At the DFT-r2SCAN level, Mn$_{4}$Ni$_{4}$GeSi$_{3}$ (space group Pm, No. 6) shows a resistivity times mean free path along worst axis of 28.4 ×10⁻¹⁶ Ω m² and a spin polarisation of current of 76 %. According to DFT-r2SCAN, Cu$_{2}$CoGa (space group P4/mmm, No. 123) has a resistivity times mean free path along worst axis of 13.5 ×10⁻¹⁶ Ω m² and a spin polarisation of current of 81 %. At the DFT-r2SCAN level, TiPd4Sn (space group C2/m) shows a resistivity times mean free path along worst axis of 24.1 ×10⁻¹⁶ Ω m². According to DFT-r2SCAN, CaCo2As2 (space group P4/nmm) has a resistivity times mean free path along worst axis of 43.8 ×10⁻¹⁶ Ω m². According to DFT-r2SCAN, LiAu2 (space group Cmcm) has a resistivity times mean free path along worst axis of 19.9 ×10⁻¹⁶ Ω m². At the DFT-r2SCAN level, Cu$_{5}$Te$_{2}$S$_{2}$ (space group C2/m, No. 12) shows a resistivity times mean free path along worst axis of 77.4 ×10⁻¹⁶ Ω m². According to DFT-r2SCAN, Li$_{4}$Pu$_{3}$ZrS$_{8}$ (space group R$\bar{3}$m, No. 166) has a resistivity times mean free path along worst axis of 228 ×10⁻¹⁶ Ω m² and a spin polarisation of current of 100 %. At the DFT-r2SCAN level, FeNi14As (space group P4/mmm) shows a resistivity times mean free path along worst axis of 10.6 ×10⁻¹⁶ Ω m² and a spin polarisation of current of 53 %. According to DFT-r2SCAN, Sr$_{8}$In (space group I4/mmm, No. 139) has a resistivity times mean free path along worst axis of 36.5 ×10⁻¹⁶ Ω m². At the DFT-r2SCAN level, LaRh$_{3}$Sb$_{2}$ (space group C2/m, No. 12) shows a resistivity times mean free path along worst axis of 80.7 ×10⁻¹⁶ Ω m². According to DFT-r2SCAN, MgAuP (space group P3m1) has a resistivity times mean free path along worst axis of 29.0 ×10⁻¹⁶ Ω m². At the DFT-r2SCAN level, LaPd$_{5}$P$_{2}$ (space group Immm, No. 71) shows a resistivity times mean free path along worst axis of 23.6 ×10⁻¹⁶ Ω m².